Simulation summary

Mg2PuOsO8 (Cmmm) by r2SCAN -> conduction-band density-of-states effective mass 2.7 m_0, N_c at 300 K 1.1e+20 cm⁻³, energy offset of the next same-spin conduction band 0.27 eV, hole eff. mass 3.0 m_0, density of states effective mass of holes 4.3 m_0, effective valence band density of states (300 K) 2.2e+20 cm⁻³
ordered In0.75Ga0.25As0.25P0.25Sb0.5 (Cm) by PBEsol -> V/N 29 Å^3/atom
zinc-blende AlSb, -3% uniaxial strain along [111] by LDA -> strain-induced change in total energy 7.696 meV per atom, uniaxial stress (tension positive) -2.856 GPa
Np(SeO3)2 (P21/c) by r2SCAN -> 44 component of the elastic stiffness tensor in Voigt notation 34.8 GPa, 55 component of the elastic stiffness tensor in Voigt notation 21.4 GPa, 66 component of the elastic stiffness tensor in Voigt notation 32.0 GPa, 15 component of the elastic stiffness tensor in Voigt notation 9.3 GPa, 25 component of the elastic stiffness tensor in Voigt notation 10.2 GPa, 35 component of the elastic stiffness tensor in Voigt notation 5.7 GPa
Hf6N (P-31m), (0001) facet by r2SCAN -> work function Φ 4.5 eV
ZrCoGe2 (P4/nmm) by SCAN+rVV10 -> density of states within about 0.2 eV of the Fermi energy 0.443 states/eV per atom
Cs2HfCl4Br2 (C2/m) by TM -> electron effective mass 2.12 m_0
Ca5Zn4Ga (P4/mmm) by r2SCAN -> product of resistivity and electron mean free path along the least favourable axis 13.6 ×10⁻¹⁶ Ω m²
CuRuF7 (Imma) by r2SCAN -> b-axis electron effective mass 12 m_0, electron effective mass along the a axis 27 m_0, electron mass parallel to the c-axis 29 m_0
ordered AgGaTe0.25S0.25Se1.5 (P1) by HSE06 -> theoretical bandgap energy 0.0 eV
Sr2NiO4 (Fd-3m) by r2SCAN -> maximum magnetic moment on an individual atom 2.03 Bohr magnetons, volume magnetization μ_0M 0.44 T, Fermi-level spin polarization magnitude 100 %, lowest energy among non-FM spin configurations, referenced to FM 7 meV per magnetic atom
ordered In0.5Ga0.5BAs2 (P1), on the lattice of InGaB2P4 by HSE06 -> theoretical direct gap E_g,dir 0.864 eV